Calculations on In3Al8SbP12 (P1, No. 1) with DFT (r2SCAN) yield a volume of the unit cell of 533.5 Å³ and a number of atoms in the cell of 24.

Calculations on SrCa2YTe4 (P2/m, No. 10) with DFT-PBEsol yield a unit-cell volume (Z = 1) of 249.0 Å³.

With SevenNet-l3i5 (machine-learned potential), we obtain for InGaSb2 (P3m1, No. 156) a cell volume of 132.9 Å³ and a number of formula units Z of 1.

With MACE-MPA-0 (machine-learned potential), we obtain for Ba2CoOsO6 (Fm-3m, No. 225) (remark: not the ground state) a cell volume (40 atoms) of 554.4 Å³ and a volume per atom of 13.86 Å³.

With r2SCAN+U+rVV10, we obtain for CuTc2O8 (P-1) a cell volume (Z = 1) of 156.4 Å³.

Calculations on SrHPO4 (P2_12_12_1, No. 19) with hybrid DFT (HSE06) yield a unit cell volume (28 atoms) of 340.2 Å³.

With DFT-PBEsol, we obtain for Mg2ZrAg2Ga2 (C2/m, No. 12) a cell volume (14 atoms) of 263.1 Å³.

With DFT (r2SCAN), we obtain for La3MnN5 (I4/mcm, No. 140) a unit cell volume (Z = 4) of 528.1 Å³.

With DFT-PBE, we obtain for Zn2SiGeN4 (Pc, No. 7) a unit cell volume of 179.8 Å³ and a number of formula units Z of 2.

Calculations on Cs2NaAlH6 (Fm-3m) with DFT-PBEsol yield a cell volume V (40 atoms) of 606.4 Å³.

With MACE-MPA-0 (machine-learned potential), we obtain for Mn2FeCo (Pmm2, No. 25) a cell volume V (Z = 1) of 42.34 Å³.

Calculations on MgZn7O8 (Cm, No. 8) with DFT (r2SCAN) yield a conventional cell volume of 380.0 Å³, a number of formula units Z of 2 and a volume per atom of 11.87 Å³.

With DFT (r2SCAN), we obtain for BiSc4Se3 (Pmmm) a volume of the unit cell of 176.7 Å³ and a number of formula units Z of 1.

With DFT (r2SCAN), we obtain for NaLiBe2N2 (Aea2) a unit cell volume (24 atoms) of 260.2 Å³.

With MACE-MPA-0 (machine-learned potential), we obtain for GaP (R-3m, No. 166) a unit cell volume (hexagonal axes) of 247.8 Å³ and a number of formula units Z of 6.

With PET-OMat-S (machine-learned potential), we obtain for MgCu2SiSe3Te (Cm, No. 8) a conventional cell volume (Z = 2) of 381.5 Å³.

With DFT-PBE, we obtain for YAl3N4 (C2/m, No. 12) a cell volume of 167.6 Å³ and a number of formula units Z of 2.

Calculations on Ru5Pt4 (I4/mmm, No. 139) with DFT-PBEsol yield a unit cell volume (18 atoms) of 252.9 Å³.

Calculations on Ti2Mo2CN (I-4m2, No. 119) with DFT (r2SCAN) yield a cell volume V of 152.2 Å³ and a number of atoms in the cell of 12.

With r2SCAN+D4, we obtain for V2O5 (I4/m, No. 87) a cell volume (112 atoms) of 1869 Å³.

With DFT (r2SCAN), we obtain for RhIr4 (I4/m, No. 87) a volume of the unit cell of 141.0 Å³ and a number of atoms in the cell of 10.

Calculations on Ti6NiAs2 (P-62m, No. 189) with DFT (LDA) yield a conventional cell volume of 133.0 Å³ and a number of formula units Z of 1.

With DFT (r2SCAN), we obtain for MgZr5Ru6 (P-3m1, No. 164) a unit cell volume of 202.8 Å³ and a number of atoms in the cell of 12.

With DFT (r2SCAN), we obtain for AuCu3-type YTl3 (Pm-3m, No. 221) a volume of the unit cell of 106.0 Å³, a number of formula units Z of 1 and a volume per atom of 26.49 Å³.